LaSeO₃F (P2₁/c, #14) by r2SCAN meta-GGA => electron effective mass along [010] 3.9 mₑ, m_e* at 7° from c 45 mₑ
C₁₂H₂₆S₂ (P1̄, #2) by r2SCAN+rVV10 => effective mass m_n* for electrons 14° away from the a axis 1.1 mₑ, conduction-band effective mass 15° off the ac-plane normal 2.1 mₑ
rutile nickel(II) fluoride (P4₂/mnm, #136) by r2SCAN+U => m_e* (∥ ab) 2.4 mₑ, electron effective mass m_e* along the c direction 2.8 mₑ
NpCeSr₂P₄ (P2/m, #10) by r2SCAN+rVV10 => m_e* at 2° from c 13 mₑ, electron mass in a direction 2° away from the perpendicular to the b–c plane 27 mₑ, electron effective mass along [010] 40 mₑ
CdMg₂K₃H₉ (P3̄m1, #164) by r2SCAN meta-GGA => m_e* (∥ ab) 0.32 mₑ, electron effective mass m_e* along the c direction 0.34 mₑ
ordered SrTe₀.₅Se₀.₅ (R3̄m, #166) by r2SCAN+rVV10 => m_e* (∥ ab) 0.37 mₑ, electron effective mass m_e* along the c direction 0.38 mₑ
InKBrCl (P4mm, #99) by r2SCAN+rVV10 => m_e* (∥ ab) 0.24 mₑ, electron effective mass m_e* along the c direction 1.5 mₑ
CoAlF6 (P-1) by r2SCAN+U => electron mass in a direction 19° away from the perpendicular to the b–c plane 22 mₑ
C17H16N2 (P-1) by r2SCAN+rVV10 => electron effective mass at 7° from [101̄] 2.9 mₑ, electron effective mass at 22° from [11̄1] 9.9 mₑ, electron effective mass at 19° from [111] 20 mₑ
Zn₂Ge₂AsP₃ (C2, #5) by r2SCAN meta-GGA => electron mass in a direction 21° away from the perpendicular to the b–c plane 0.29 mₑ, m_e* at 21° from c 0.36 mₑ, electron effective mass along [010] 0.38 mₑ
VZrCl₆ (P3̄1c, #163) by r2SCAN+U+rVV10 => m_e* (∥ ab) 3.7 mₑ
PbLiP (R3̄m, #166) by r2SCAN+rVV10 => m_e* (∥ ab) 0.40 mₑ, electron effective mass m_e* along the c direction 0.43 mₑ
PaPbLi₂Br₈ (P1̄, #2) by r2SCAN+rVV10 => electron effective mass at 9° from [011̄] 15 mₑ, effective mass m_n* for electrons 14° away from the a axis 47 mₑ
VNaKO₃ (C2/c, #15) by r2SCAN+U => m_e* at 16° from c 3.7 mₑ, electron effective mass along [010] 8.1 mₑ, electron mass in a direction 16° away from the perpendicular to the b–c plane 22 mₑ
C₁₆H₁₆N₂OS (P1̄, #2) by r2SCAN+rVV10 => electron mass in a direction 20° away from the perpendicular to the b–c plane 3.0 mₑ, electron effective mass at 18° from [011] 7.5 mₑ, electron effective mass at 12° from [111̄] 9.8 mₑ
CrB₂O₄ (C2/c, #15) by r2SCAN+U => effective mass m_n* for electrons 2° away from the a axis 1.3 mₑ, electron effective mass along [010] 1.4 mₑ, m_e* at 2° from the ab-plane normal 7.3 mₑ
KHC₃O₂ (P2₁/c, #14) by r2SCAN meta-GGA => electron effective mass at 8° from [101] 5.2 mₑ, effective mass m_n* for electrons 22° away from the a axis 12 mₑ
Ba₃B₂N₄ (barium nitridoborate) (P2₁2₁2₁, #19) by r2SCAN meta-GGA => electron effective mass m_e* along the c direction 0.99 mₑ, electron effective mass along the a axis 1.1 mₑ, electron effective mass along [010] 2.2 mₑ
CuSr₂LiAs₂ (P6̄m2, #187) by r2SCAN meta-GGA => m_e* (∥ ab) 0.41 mₑ, electron effective mass m_e* along the c direction 2.9 mₑ
Nd2TeO6 (P212121) by r2SCAN meta-GGA => electron effective mass along the a axis 0.57 mₑ, electron effective mass along [010] 0.64 mₑ, electron effective mass m_e* along the c direction 0.66 mₑ
Sc₂Te₃ (scandium(III) telluride) (R3̄c, #167) by r2SCAN+rVV10 => m_e* (∥ ab) 0.78 mₑ, electron effective mass m_e* along the c direction 2.1 mₑ
TlAlTiO4 (Imm2) by r2SCAN meta-GGA => electron effective mass along [010] 0.52 mₑ, electron effective mass m_e* along the c direction 0.63 mₑ, electron effective mass along the a axis 0.81 mₑ
C₁₀H₁₂S₃ (C2/m, #12) by r2SCAN+rVV10 => electron effective mass along [010] 3.6 mₑ, effective mass m_n* for electrons 19° away from the a axis 14 mₑ, m_e* at 19° from the ab-plane normal 26 mₑ
GaBaGeH (P3m1, #156) by r2SCAN meta-GGA => m_e* (∥ ab) 0.037 mₑ, electron effective mass m_e* along the c direction 0.40 mₑ
Rb₄As₂Se₅ (Cm, #8) by r2SCAN+rVV10 => electron effective mass along [010] 0.60 mₑ, electron effective mass at 18° from [101] 0.98 mₑ, electron effective mass at 8° from [101̄] 3.0 mₑ
NpGa₂InCl₆ (R3, #146) by r2SCAN+rVV10 => electron effective mass m_e* along the c direction 14 mₑ
CdYCsBr₆ (P312, #149) by r2SCAN+rVV10 => m_e* (∥ ab) 0.63 mₑ, electron effective mass m_e* along the c direction 1.4 mₑ
CsBr₄Cl (I4₁/amd, #141) by r2SCAN+rVV10 => m_e* (∥ ab) 0.17 mₑ
SnBa₃TeS₄ (Cmcm, #63) by r2SCAN+rVV10 => electron effective mass along the a axis 0.35 mₑ, electron effective mass m_e* along the c direction 0.65 mₑ, electron effective mass along [010] 0.90 mₑ
In2GaAlS4 (I-4) by r2SCAN+rVV10 => m_e* (∥ ab) 0.37 mₑ, electron effective mass m_e* along the c direction 0.47 mₑ
FeCdTl₂Cl₆ (P4mm, #99) by r2SCAN+U+rVV10 => m_e* (∥ ab) 0.35 mₑ, electron effective mass m_e* along the c direction 0.38 mₑ
C₁₂H₁₀CdN₂O₄ (I4₁22, #98) by r2SCAN+rVV10 => m_e* (∥ ab) 1.8 mₑ, electron effective mass m_e* along the c direction 4.4 mₑ